Computed values

V6MnFe (space group P4/mmm) by r2SCAN meta-GGA -> bulk modulus K 130 GPa
La3Mn4Sn4 (space group Immm), neutral La vacancy, site 4j at 0.5 0 0.37, La-rich by r2SCAN meta-GGA -> ΔE<sub>f</sub> 3.00 eV
1T-TiTe<sub>2</sub> by r2SCAN, from the Fermi surface -> average plasma frequency 2.98 eV
orthorhombic La-Ag-Sn compound La<sub>3</sub>Ag<sub>2</sub>Sn (space group Cmmm) by r2SCAN meta-GGA -> mean atomic volume 29.0 Å³/atom
B1 CeN by r2SCAN meta-GGA (remark: without LO-TO splitting) -> highest-frequency Γ mode without LO–TO splitting 277 cm^-1
tetragonal Y-Pd-Zn compound Y<sub>2</sub>PdZn (space group P4/mmm) by r2SCAN meta-GGA -> C11 127 GPa, C12 60.1 GPa, C13 55.1 GPa, C33 115 GPa, C44 33.2 GPa, C66 41.8 GPa
Sr2Cu2TeSF2 (space group P4mm) by r2SCAN meta-GGA -> k²_max (thickness-shear mode) 0.1 %, thin-film piezo coefficient e31f (max.) 0.02 C/m2, maximum energy harvesting figure of merit 0 GPa
orthorhombic lead cadmium telluride (PbCd<sub>4</sub>Te<sub>5</sub>) (space group Imm2), (100) facet, 6.9 Å thick film by DFT-LDA -> theoretical minimum direct energy gap 1.172 eV
NbVI6 (space group P-31m), neutral Ar interstitial, 24-atom cell, from the pure elements by r2SCAN+D3(BJ) (remark: doubtful) -> ΔE<sub>f</sub> 1.68 eV
tetragonal FeCuCa<sub>2</sub>O<sub>3</sub>Se (space group P4/nmm), (001) facet, top layer a half layer of Cu, then Se, from the bulk band edges by r2SCAN meta-GGA -> conduction band minimum below the vacuum level 4.36 eV
α-FeBiO<sub>3</sub>, substitutional tantalum on the iron site, substituted fraction x = 1/6 by DFT-LDA (remark: doubtful: the moment doesn't fit the electron count, so bands are partly filled on this k-mesh) -> M<sub>tot</sub> per cell 4.041 μ_B, highest spin moment of any atom 3.550 μ_B
cubic Mn-Fe-Co compound Mn<sub>2</sub>FeCo (space group F-43m) by r2SCAN meta-GGA -> average Bader volume of Mn 12.1 Å3, average Bader volume of Fe 12.8 Å3, average Bader volume of Co 13.5 Å3
rhombohedral Ca<sub>3</sub>CdC<sub>4</sub>O<sub>12</sub> (space group R32) by r2SCAN meta-GGA -> NN C–O separation 1.27 Å, NN Ca–O separation 2.32 Å, NN Cd–O separation 2.42 Å
monoclinic titanium tin oxide (TiSnO<sub>3</sub>) (space group P2<sub>1</sub>/m), substitutional indium on the tin site by r2SCAN+rVV10 with HSE06 band edges -> free-to-bound emission linewidth at 300 K (electron capture in charge state 0) 0.55 eV
monoclinic Ga<sub>7</sub>BN<sub>8</sub> (space group Cm), hole-type charge carriers by HSE06 + spin-orbit coupling -> Seebeck coefficient α for a doping density of 1e+18/cm³ at 600 K 715 uV/K, Seebeck coefficient α for a doping density of 1e+19/cm³ at 600 K 517 uV/K, Seebeck coefficient α for a doping density of 1e+20/cm³ at 600 K 321 uV/K, Seebeck coefficient α for a doping density of 1e+21/cm³ at 600 K 146 uV/K
cubic calcium rhodium silicide (Ca<sub>3</sub>Rh<sub>4</sub>Si<sub>4</sub>) (space group I-43m) by r2SCAN meta-GGA -> NN Rh–Si separation 2.29 Å, NN Ca–Si separation 3.03 Å
RuAl(110) coating on Y<sub>2</sub>SiO<sub>5</sub>(−111) (X2 oxyorthosilicate type) by r2SCAN+rVV10 (remark: this method failed its lab check) -> reversible work per unit area to separate the interface into two free surfaces 1.25 J m⁻², work of adhesion (capped at twice the metal surface energy) 1.25 J m⁻², contact angle 122 deg
orthorhombic barium rhodium gold oxide (Ba<sub>5</sub>RhAu<sub>2</sub>O) (space group Cmc2<sub>1</sub>) by r2SCAN meta-GGA -> DOS(E<sub>F</sub>) 0.55 per eV per atom
tetragonal Rh-Pd-In compound Rh<sub>2</sub>PdIn<sub>4</sub> (space group I4/mmm) by r2SCAN meta-GGA -> ε′(633 nm) 1.0, ε<sub>2</sub> at 633 nm 8.2
NaPu2F8 (space group P-1) by r2SCAN+U -> site-resolved magnetic moment (Pu) 4.02 μ_B
monoclinic thallium calcium iron chloride (TlCaFeCl<sub>5</sub>) (space group C2/c) by HSE06 hybrid DFT -> largest absolute integrated magnetization in any Fe atomic sphere 3.52 μ_B
rhombohedral manganese vanadium selenide (MnV<sub>3</sub>Se<sub>6</sub>) (space group R3) by r2SCAN meta-GGA -> plasma energy ħω_p 0.39 eV, √⟨v_F²⟩ 1.22 ×10⁵ m/s, product of electrical resistivity ρ and carrier mean free path λ 487 ×10⁻¹⁶ Ω m², ħω_p,min 0.28 eV, maximum plasma frequency 0.44 eV, resistivity scaling figure of merit ρλ for the best axis 399 ×10⁻¹⁶ Ω m²
Cmc21 WP2(021) on P-4m2 InGaSb2(100) [zincblende (110)] by r2SCAN+rVV10 (remark: this method failed a lab check: work of separation) -> work per unit area to separate the interface into two free surfaces 1.07 J m⁻²
AlB2-type MgB2 (space group P6/mmm), Ge substituting for Mg, 1 in 8 by GGA-PBEsol -> substitution energy E<sub>sub</sub> 1.83 eV